Calculated properties

With HSE06, we obtain for cubic lanthanum oxyfluoride (space group F$\bar{4}$3m, No. 216) a theoretical band gap of 6.7 eV.
Calculations on SmPd2Au3 (space group P6/mmm) with r2SCAN yield a formation energy of -0.6 eV per atom.
Calculations on NiSn$_{2}$ (space group I4/mcm, No. 140) with r2SCAN yield a formation energy of 0.0 eV per atom.
Calculations on pyrochlore lead pyrotantalate with HSE06 yield an average volume per atom of 14 Å3/atom.
Calculations on Ir$_{5}$NiSi$_{4}$ (space group P3m1, No. 156) with r2SCAN yield an average volume per atom of 14 Å3/atom.
Calculations on tungsten tetrachloride (space group C2/m, No. 12) with r2SCAN yield a crystal density of 4.36 g/cc, a formation energy with respect to competing phases of -22 meV per atom and a cohesive energy per atom of 3.68 eV per atom. As measured, WCl4 (C2/m) has a density of 4.62 g/cm³ (288 to 298 K) and a cohesive energy of 3.76 eV per atom (heats of formation).
With PBE0@PBE, we obtain for AsCa$_{2}$Cd$_{2}$I$_{2}$Sb (space group Fmm2, No. 42) a theoretical band gap of 2.4 eV.
With HSE06, we obtain for CaNbVO6 (space group P1) a theoretical E$_{g}$^dir of 4.19 eV.
With PET-OMAD-S (machine-learned potential), we obtain for GaBAs2 (space group R3m) a single-crystal elastic constant C44 of 48.20 GPa, a polycrystalline Poisson's ratio ν (Hill average) of 0.247, a Vickers hardness predicted by an empirical model of 8.070 GPa, a polycrystalline longitudinal elastic wave velocity v$_{l}$ of 5.463 km/s, a v$_{t}$ (polycrystal) of 3.167 km/s and an elastic-constant Debye temperature T$_{D}$ of 399.7 K.
Calculations on CrCuO$_{5}$P (space group C2/c, No. 15) with r²SCAN+U yield a largest atomic magnetic moment of 2.43 Bohr magnetons, a J$_{s}$ of 0.28 T and a ferromagnetic stabilization energy relative to the lowest competing magnetic order of -33.9 meV per magnetic atom.
Calculations on montroydite (mercury(II) oxide) (space group Pnma, No. 62) with r2SCAN (remark: without LO-TO splitting) yield a maximum zone-center phonon frequency (no LO-TO splitting) of 573 cm⁻¹.
Calculations on BeSiTa (space group P6$_{3}$/mmc, No. 194) with LDA yield a formation energy of -0.3 eV per atom.